Calculated properties

We ran HSE on hexagonal Hf2Fe3Ru in P63/mmc and found that its calculated electronic band gap is 0.00 eV.

When K2SnCl4 in Cmmm is calculated with r2SCAN+rVV10, the calculated electronic band gap is 3.12 eV.